compound & symmetry & functional & result \\
\hline
F1 La4 N3 & Cmmm & r2SCAN & unit-cell volume 292.3 Å³; number of formula units Z 2; volume per atom 18.27 Å³ \\
NaBaSF & P4/nmm & MACE-MPA-0 (machine-learned potential) & unit-cell volume (Z = 2) 186.5 Å³; volume per atom 23.31 Å³ \\